Computed values

We ran DFT-r2SCAN on a crystalline ZrAlN$_2$/amorphous Al$_2$O$_3$ stack (remark: a learned potential made the glass) and found that its work function of the parted electrode is 2.861 eV and its unrelaxed work of separation is 2.367 J/m².
We ran DFT-r2SCAN on a crystalline CuRh/amorphous HfO$_2$ stack, with 4.5 interfacial O atoms per nm² (remark: a learned potential made the glass) and found that its work function of the parted electrode is 5.962 eV and its unrelaxed work of separation is 2.581 J/m².
We ran DFT-r2SCAN on crystalline IrW on amorphous Al2O3 with 4.5 O/nm² between them (remark: a learned potential made the glass) and found that its work function of the parted electrode is 5.599 eV and its unrelaxed work of separation is 1.969 J/m².
We ran DFT-r2SCAN on a largely disordered Be$_3$Pt/amorphous ZrO$_2$ stack (remark: a learned potential made the glass) and found that its work function of the parted electrode is 4.265 eV and its unrelaxed work of separation is 3.541 J/m².
When a Sr/amorphous ZrO$_2$ stack is calculated with DFT-r2SCAN (remark: a learned potential made the glass), the work function of the parted electrode is 2.58 eV.
When a LaTa/amorphous Al$_2$O$_3$ stack is calculated with DFT-r2SCAN (remark: a learned potential made the glass), the work function of the parted electrode is 2.722 eV and the unrelaxed work of separation is 2.721 J/m².
When an AlTc/amorphous HfO$_2$ stack is calculated with DFT-r2SCAN (remark: a learned potential made the glass), the work function of the parted electrode is 4.178 eV and the unrelaxed work of separation is 2.354 J/m².
When an Os/amorphous HfSiO$_4$ stack is calculated with DFT-r2SCAN (remark: a learned potential made the glass), the work function of the parted electrode is 4.86 eV and the unrelaxed work of separation is 1.01 J/m².